DFT results

Formula, Space group, Method, Remark, Density of states within about 0.2 eV of the Fermi energy [states/eV per atom]
Cu₄Rh₃Ta₃, P3m1, LDA, -, 1.023
Mo₂TiSSe₅, P3m1, r2SCAN+rVV10, doubtful, 0.432